compound & symmetry & case & theory & photodiode cut-off frequency [GHz] & QE (λ = 193 nm) [%] & bandwidth-efficiency product (BEP) [GHz] & J_sat [A/cm²] \\
\hline
GaAl2N3 & Pnnm, orthorhombic & wavelength: 193, thickness: 2000, diameter: 80, bias: 5, gap: HSE06, bands: semilocal & a photodiode's simulation (drift-diffusion, with HSE06's gap and AMSET on r2SCAN's bands) & 14.40 & 100 & 14.40 & 1583.9 \\